Q: What does the RPA on a second structure type (on r2SCAN's orbitals) give for half-Heusler VRuSb (F-43m)?
A: The RPA total energy of the ZrBeSi-type polymorph relative to this structure is 495 meV per atom and the magnitude of the RPA energy difference from the ZrBeSi-type phase is 495 meV per atom.